Simulation summary

With HSE06, we obtain for the (31-1) facet of C6H8MnO4 (C2/c, monoclinic) (terminated by H (out of HCO), with O (out of H2O), H, H (out of HC), C (out of HC), 2 H (out of H2O), C, H, CO (out of HCO) and MnHC2 beneath, from the bulk band edges) a surface electron affinity of 1.59 eV.
Calculations on the (010) facet of Ga4N3As (Cm, monoclinic) (slab thickness = 6.7 Å) with HSE06 yield a surface electron affinity of 3.78 eV.
Calculations on the (011) facet of C2H7N4NaO2 (Pnma, orthorhombic) (H-terminated, with H3N beneath, from the bulk band edges) with r2SCAN+rVV10 yield a surface electron affinity of 1.09 eV.
Calculations on the (01-15) facet of Ni2Ge(BO3)2 (R-3, rhombohedral) (O-terminated, with NiBO2 beneath, from the bulk band edges) with HSE06 yield a surface electron affinity of 2.23 eV.
Calculations on the (010) surface of RbGaP (C2/m) (7.9 Å film) with PBEsol yield a surface electron affinity of 1.85 eV.
Calculations on the (10-14) facet of SrZrN2 (strontium zirconium nitride) (R-3m, rhombohedral) (N-terminated, with SrZr beneath, from the bulk band edges) with r2SCAN yield a surface electron affinity of 2.34 eV.
With HSE06, we obtain for the (0001) facet of 1:2 ordered perovskite barium magnesium niobate (terminated by half a plane of Mg, with BaO3 beneath, from the bulk band edges) a surface electron affinity of 0.52 eV.
Calculations on the (100) facet of CaMgP (calcium magnesium phosphide) (I4/mmm, tetragonal) (slab thickness = 4.1 Å) with LDA yield a surface electron affinity of 2.86 eV.
With r2SCAN+rVV10, we obtain for the (021) facet of C6H5Br3Se (C2/c, monoclinic) (terminated by H (out of HBr), with half a plane of C2H2Br2, H, C, C, Br (out of HBr) and H beneath, from the bulk band edges) a surface electron affinity of 4.75 eV.
With r2SCAN+rVV10, we obtain for the (111) surface of Cs2LiLuCl6 (Fm-3m) (ending in half a plane of Li over CsCl3, from the bulk band edges) a surface electron affinity of 1.05 eV.
Calculations on the (001) surface of BaB4O7 (Pnma) (ending in BaB2O3 (out of BaB4O3) over 2 B (out of BaB4O3), 4 O, 4 O, BaB4O3 and BaB4O3, from the bulk band edges) with HSE06 yield a surface electron affinity of -1.98 eV.
Calculations on the (110) facet of Sc2MoO6 (scandium molybdenum oxide) (P42/mnm, tetragonal) (O-terminated, with 2 O beneath, from the bulk band edges) with HSE06 yield a surface electron affinity of 4.89 eV.
With r2SCAN, we obtain for the (0001) facet of LiSrP (lithium strontium phosphide) (P63/mmc, hexagonal) (terminated by half a plane of Sr, with LiP beneath, from the bulk band edges) (remark: The ionisation energy lies outside the usual range, so it may be wrong) a surface electron affinity of -0.16 eV.
Calculations on the (010) facet of Na2MgCl4 (sodium magnesium chloride) (Pbam, orthorhombic) (Cl-terminated, with Mg beneath, from the bulk band edges) with r2SCAN yield a surface electron affinity of 2.05 eV.
With HSE06, we obtain for the (100) facet of alpha-ferric oxyhydroxide (O-terminated, with H beneath, from the bulk band edges) a surface electron affinity of 4.20 eV.
With HSE06, we obtain for the (001) facet of AgFeV2O7 (silver iron vanadium oxide) (P-1, triclinic) (O-terminated, with Ag beneath, from the bulk band edges) a surface electron affinity of 5.02 eV.